{"compound": "Ta4BAs", "space_group": "#124", "method": "r2SCAN", "4p-projected electron count per As site in the occupied bands": 3.5, "centroid of the occupied As 4p PDOS (E_F = 0) [eV]": -5.78}
{"compound": "AmI2", "space_group": "#14", "method": "HSE06", "calculated band gap [eV]": 2.37}
{"compound": "CuKF6", "space_group": "#166", "method": "r2SCAN", "n-type DOS effective mass [m_0]": 9.3, "CB effective density of states at 300 K [per cm³]": 7.1e+20, "gap to the next-higher conduction band [eV]": 0.20, "m_h [m_0]": 5.3, "density of states effective mass of holes [m_0]": 13, "effective density of states in the valence band at 300 K [per cm³]": 1.1e+21}
{"compound": "Ca4Te2SeS", "space_group": "#10", "method": "r²SCAN+rVV10", "average on-site IFC (Ca) [N/m]": 74, "average on-site IFC (Te) [N/m]": 88, "average on-site IFC (Se) [N/m]": 81, "average on-site IFC (S) [N/m]": 69}
{"compound": "MgSb2Te4", "space_group": "R-3m", "method": "derived from AMSET without the carriers' screening of phonons (r²SCAN's bands fitted to HSE06's, with spin-orbit coupling), and from the phonons' Boltzmann equation (r²SCAN+rVV10)", "peak dimensionless figure of merit for electron carriers at 300 K with the calculated phonon thermal conductivity κ_ph": 0.07}
{"compound": "Al4Ba", "space_group": "#139", "method": "r2SCAN", "net transport spin polarization along the majority-spin direction [%]": 0.00, "smallest principal plasma frequency [eV]": 2.25, "max. eigenvalue of the ω_p tensor [eV]": 4.43, "ρ × λ [10⁻¹⁶ Ω m²]": 26.6, "ρ × λ (best axis) [10⁻¹⁶ Ω m²]": 20.7, "ρλ along the worst axis [10⁻¹⁶ Ω m²]": 62.7}
{"compound": "Hg4CdMg2Te7", "space_group": "#160", "method": "mTASK", "orientationally averaged effective hole mass (harmonic average) [m_0]": 0.148}
{"compound": "PtPd4Mg5", "space_group": "#123", "method": "r2SCAN", "Pd 4d PDOS at E_F (states/eV/Pd atom)": 0.14, "Pt 5d PDOS at E_F (states/eV/Pt atom)": 0.23}
{"compound": "La3AgSiSe7", "space_group": "P63", "system": "P on Si's site, in the growth that favours it most", "method": "r²SCAN with HSE06 band edges", "energy of defect formation with the Fermi level at the gap centre [eV]": 0.27}
{"compound": "Ir2TaMg", "space_group": "#123", "method": "SevenNet-l3i5 (machine-learned potential)", "softest optical mode frequency at q = 0 (negative if unstable) [1/cm]": 83.17}
{"compound": "AlAg2Mn2S6", "system": "thin (010)-oriented layer, about 10 Å thick (on the ordered crystal's own axes), with Se for the outermost S", "method": "PBEsol", "ionisation energy [eV]": 5.38}
{"compound": "Ti3AlO", "space_group": "Cmcm", "system": "(010) surface, ending in half a plane of O over Ti", "method": "r2SCAN", "γ_surf [J/m²]": 2.04}
{"compound": "Ca2P2S6", "space_group": "#148", "method": "r²SCAN+rVV10", "modulus of elasticity in shear [GPa]": 14.8, "modulus of elasticity in tension [GPa]": 37.0, "Poisson's ratio ν": 0.25, "theoretical density [g/cm3]": 2.35, "bulk modulus (K) [GPa]": 20.4, "A_U": 2.7}
{"compound": "InRu2Sc", "space_group": "#123", "method": "r2SCAN", "mean Bader atomic volume of scandium [Å³]": 9.8, "mean Bader atomic volume of ruthenium [Å³]": 19.8, "mean Bader atomic volume of indium [Å³]": 16.0}
{"compound": "InRhCuHf", "space_group": "#216", "method": "SG4", "softest optical mode frequency at q = 0 (negative if unstable) [1/cm]": 110.7}
{"compound": "AlIn2Sb3", "space_group": "#44", "system": "(010) surface plane", "method": "r²SCAN+rVV10", "γ_surf [J/m²]": 0.57}
{"compound": "NbCu2Al", "space_group": "P4/mmm", "method": "PBEsol", "softest optical mode frequency at q = 0 (negative if unstable) [1/cm]": 150.3}
{"compound": "ZnRuNiGe", "space_group": "#216", "method": "r2SCAN", "ΔH_f [eV/atom]": -0.17}
{"compound": "HfTaGa6", "space_group": "P4/mmm", "method": "r2SCAN", "reflectance at 450 nm [%]": 61, "reflectance at 550 nm [%]": 54, "reflectance at 633 nm [%]": 52, "reflectance at 650 nm [%]": 52}
{"compound": "AlAuAg2", "space_group": "#129", "method": "r2SCAN", "remark": "metallic, and in good metals electrons carry most of the heat", "B/G": 4.41, "speed of longitudinal sound waves [km s⁻¹]": 3.67, "shear wave velocity [km s⁻¹]": 1.53, "mean sound velocity v_m [km s⁻¹]": 1.73, "Debye temperature [K]": 202, "minimum lattice thermal conductivity [W/m-K]": 0.57}
{"compound": "CdBiS2Br", "space_group": "#12", "method": "r2SCAN", "mean Bader charge on bismuth atoms [e]": 1.37, "mean Bader charge on cadmium atoms [e]": 1.05, "mean Bader charge on sulfur atoms [e]": -0.90, "mean Bader charge on bromine atoms [e]": -0.62}
{"compound": "Pb2Co3Ba", "space_group": "#191", "method": "HSE06", "remark": "doubtful: the cell isn't fully relaxed", "net magnetic moment μ [μB/atom]": 1.08}
{"compound": "Sr3Mg2Cu2Sb4", "space_group": "P-3m1", "method": "r²SCAN+rVV10", "V_zz(Mg) [×10²¹ V/m²]": 0.28, "η_Q(Mg)": 0.00, "magnitude of e²qQ/h at the Mg site [MHz]": 1.37, "frequency of the uppermost Mg NQR line [MHz]": 0.411, "V_zz(Cu) [×10²¹ V/m²]": 7.23, "η_Q(Cu)": 0.00}
{"compound": "Rh2BaGe4S6", "space_group": "#61", "system": "(100) surface plane, S termination above Ge, from the bulk band edges", "method": "HSE06", "surface electron affinity (EA) [eV]": 3.51}
{"compound": "HfP2S6", "space_group": "#146", "method": "r²SCAN+rVV10 and r²SCAN", "largest thickness-shear coupling k² [%]": 0.1, "max. e31,f (clamped film) [C/m²]": 0.07, "maximum piezoelectric energy-harvesting figure of merit (FOM) [GPa]": 0.05}
{"compound": "K2FeP2O7", "space_group": "P-421m", "method": "r²SCAN+U", "K-projected mean phonon frequency [1/cm]": 130, "Fe-projected mean phonon frequency [1/cm]": 199, "P-projected mean phonon frequency [1/cm]": 630, "O-projected mean phonon frequency [1/cm]": 497}
{"compound": "KYC8O8", "space_group": "P4/mcc", "method": "r2SCAN", "ΔH_f [eV/atom]": -1.18}
{"compound": "HgYTlS3", "space_group": "#63", "method": "r²SCAN + spin-orbit coupling", "magnitude of the valence-band spin splitting [meV]": 0.00, "spin-splitting coefficient α_VB [eV Å]": 0.00, "spin splitting of the conduction band [meV]": 0.00, "linear spin-splitting coefficient of the conduction band [eV Å]": 0.00}
{"compound": "BiY6P2Se3", "space_group": "#12", "method": "r²SCAN+rVV10", "Y 4d PDOS at E_F (states/eV/Y atom)": 0.53, "Bi 6s PDOS at E_F (states/eV/Bi atom)": 0.005, "Bi 6p PDOS at E_F (states/eV/Bi atom)": 0.13, "P 3p PDOS at E_F (states/eV/P atom)": 0.044, "Se 4p PDOS at E_F (states/eV/Se atom)": 0.066}
{"compound": "GdY2Mg3Pd2Ag", "space_group": "Amm2", "method": "r2SCAN", "Gd 5d PDOS at E_F (states/eV/Gd atom)": 1.22, "Gd 4f PDOS at E_F (states/eV/Gd atom)": 0.059, "Y 4d PDOS at E_F (states/eV/Y atom)": 1.23, "Pd 4d PDOS at E_F (states/eV/Pd atom)": 0.12, "Ag 4d PDOS at E_F (states/eV/Ag atom)": 0.043}
{"compound": "MgKRbH4", "space_group": "#107", "system": "(100) surface plane, 6.1 Å film", "method": "HSE06", "surface electron affinity (EA) [eV]": 0.87}
{"compound": "ZnFeO(AsO4)", "space_group": "P212121", "method": "r²SCAN+U", "m_h* along c [m_0]": 12, "m_h* along a [m_0]": 13, "effective mass of holes in the b direction [m_0]": 19}